First-principles data

Crystal & Space group & System & Method & Remark & Result \\
\hline
rhombohedral Ti$_{2}$Fe$_{3}$P$_{2}$ & R3m & - & PET-OMat-S (machine-learned potential) & - & minimum optical phonon frequency ω$_{min}$ at the Γ point (imaginary modes negative) 175.8 cm-1 \\
orthorhombic Ca$_{2}$MnAs$_{2}$ & Ibam & at T = 300 K & r2SCAN meta-GGA & - & 50% thermal conductivity accumulation frequency at 100 nm grain size 61 cm-1; 90% thermal conductivity accumulation frequency at 100 nm grain size 160 cm-1 \\
IrSbS4 & C2/m & - & HSE06+SOC & - & electrical conductivity per relaxation time σ/τ of the undoped material in its most conductive direction at 900 K 0.00035 ×10¹⁸ per Ω m s; undoped σ/τ along the second-best conducting axis at 900 K 0.00022 ×10¹⁸ per Ω m s; smallest principal value of intrinsic σ/τ at 900 K 0.00011 ×10¹⁸ per Ω m s \\
Na2PdP & Cmcm & - & r2SCAN meta-GGA & - & principal component of the electric field gradient at the sodium site 0.54 ×10²¹ V/m²; η$_{Q}$(Na) 0.92; absolute value of the nuclear quadrupole coupling constant of sodium 1.36 MHz; frequency of the uppermost Na NQR line 0.771 MHz; principal component of the electric field gradient at the phosphorus site -3.91 ×10²¹ V/m²; η$_{Q}$(P) 0.44 \\
monoclinic Na$_{3}$AlF$_{6}$ & P2$_{1}$/c & - & r2SCAN meta-GGA & - & distance between the nearest aluminum and fluorine atoms 1.81 angstrom; distance between the nearest sodium and fluorine atoms 2.21 angstrom \\
monoclinic SmHoCl$_{3}$ & C2/m & - & r2SCAN+rVV10 & - & effective mass of electrons 1.60 m_e \\
MgCdSSe & Pm & - & HSE06 hybrid DFT & - & theoretical largest energy gap near the Fermi level 2.519 eV; theoretical highest occupied to lowest unoccupied eigenvalue gap 2.519 eV \\
tetragonal Pd$_{4}$Cu & I4/mmm & - & r2SCAN meta-GGA & - & shear modulus G 51 GPa \\
orthorhombic Sr$_{2}$CaP$_{2}$ & Ibam & La at the Ca position, at the defect's most favorable μ limit & r2SCAN+rVV10 with HSE06 band edges & further charges may be stable & defect formation energy at mid-gap 0.85 eV \\
monoclinic CsBa$_{2}$I$_{5}$ & P2$_{1}$/c & - & r2SCAN+rVV10 & - & magnetic moment 0.00 μ_B/atom \\
orthorhombic Ba$_{3}$VS$_{5}$ & Pnma & at T = 300 K & r2SCAN+rVV10 & - & median phonon MFP for thermal transport 24 nm; κ-weighted median phonon speed 2.1 km s⁻¹; median phonon scattering time for heat-carrying modes 11 ps \\
monoclinic Ca$_{3}$MgCu$_{2}$ & C2/m & - & r2SCAN meta-GGA & - & E$_{form}$ -0.06 eV per atom \\
monoclinic C$_{10}$H$_{18}$N$_{8}$S$_{2}$ & C2/c & - & r2SCAN+SOC & - & valence-band spin-splitting energy 0.00 meV; linear-in-k valence-band spin-splitting parameter 0.00 eV Å; spin-splitting energy ΔE (CB) 0.00 meV; SOC-induced spin-splitting parameter α (conduction band) 0.00 eV Å \\
triclinic C$_{18}$H$_{22}$N$_{2}$O$_{10}$ & P$\bar{1}$ & - & r2SCAN+rVV10 & - & convex hull distance ΔE$_{hull}$ 150 meV per atom; atomization energy per atom 4.89 eV per atom; ρ 1.60 g/cm3 \\
orthorhombic W$_{3}$Mo$_{4}$ & Fmm2 & +1.6% strain along the [001] axis, no transverse cell relaxation & EAM (force field) & - & E$_{strained}$ − E$_{unstrained}$ 5.775 meV per atom; σ (uniaxial, tension positive) 7.223 GPa \\
Sr2Mg2SiGe & Pmc21 & - & HSE06 hybrid DFT & - & E$_{form}$ -0.51 eV per atom \\